First-principles data

Compound; Symmetry; Theory; Result
Ti3VC2Sb2; P3m1; r²SCAN; "average Bader charge of Ti 1.51 e; average Bader charge of V 1.23 e; average Bader charge of C -2.02 e; average Bader charge of Sb -0.85 e"
RbPb2F7; No. 65; r²SCAN; "partial DOS of Pb 6s states at EF per eV and Pb atom 0.53; partial DOS of Pb 6p states at EF per eV and Pb atom 0.032; partial DOS of F 2p states at EF per eV and F atom 0.16"
Co(10-10) contact to ZrSe2 monolayer; -; r2SCAN+rVV10; "energy per unit area to separate the interface into unrelaxed slabs 1.39 J/m^2; interfacial spacing 1.88 angstrom; work function Φ of the contact 4.80 eV; vacuum-level shift ΔE_vac upon sheet adsorption 0.164 eV"
BaNi2Ga; No. 166; r²SCAN; "average Bader charge of Ba 1.15 e; average Bader charge of Ni -0.51 e; average Bader charge of Ga -0.13 e"